First-principles data

Pd4Zn2GaSn [P4/mmm] by r²SCAN -> volume 15.1 Å³ per atom
CsCl-type MgAg by PBE+D3 -> lattice constant a 3.269 Å [measured: a = 3.287 Å (CsCl type (B2))]
monoclinic Y6CoPd2 [P21/c, no. 14] by r²SCAN -> mean Bader basin volume (Y) 21.9 Å³, mean Bader basin volume (Co) 29.3 Å³, mean Bader basin volume (Pd) 37.6 Å³
LN-type zinc tin trioxide, [1-100] axis strained uniaxially by +3.6% by rigid-ion Morse (force field) -> energy relative to the unstrained cell 10.43 meV/atom, uniaxial stress, positive in tension 8.320 GPa
tetragonal Ir4PdAl5 [P4/mmm, no. 123] by r²SCAN -> states at the Fermi level per eV per atom of its element (Ir 5d) 0.14, states at the Fermi level per eV per atom of its element (Pd 4d) 0.15, states at the Fermi level per eV per atom of its element (Al 3p) 0.084
wurtzite zinc monoxide, biaxially strained by -1% in the (10-10) plane by Tersoff (force field) -> energy relative to the unstrained cell 1.368 meV/atom, mean in-plane stress, positive in tension -1.784 GPa
tetragonal LaNd2SnO [P4/mmm, no. 123], biaxially strained by +2% in the (001) plane by HSE06 -> volume 25.4 Å³ per atom
orthorhombic Sr2RhAs [Amm2, no. 38] by r²SCAN+rVV10 -> states at the Fermi level per eV per atom of its element (Sr 4d) 0.19, states at the Fermi level per eV per atom of its element (Rh 4d) 0.41, states at the Fermi level per eV per atom of its element (As 4s) 0.002, states at the Fermi level per eV per atom of its element (As 4p) 0.29
Ta2TiIr [Fm-3m] by rVV10 -> density of states within about 0.2 eV of the Fermi level 0.726 states/eV per atom, mean Fermi velocity 3.845 10⁵ m/s, shear modulus (Hill average) 79.47 GPa, Young's modulus (Hill average) 212.3 GPa, elastic constant C11 323.2 GPa, elastic constant C12 161.5 GPa
monoclinic BaBiAs [P21/m, no. 11] by HSE06 -> computed band gap with spin-orbit coupling 0.00 eV
cubic TiPtSi [F-43m, no. 216] by r²SCAN -> largest Pockels coefficient 1.05 pm/V, largest n3r 69.0 pm/V, largest n3r over the permittivity along the field 3.20 pm/V, refractive index 4.033
orthorhombic Rb3Rh2O4 [Cmcm, no. 63] by HSE06 -> computed least direct gap 1.58 eV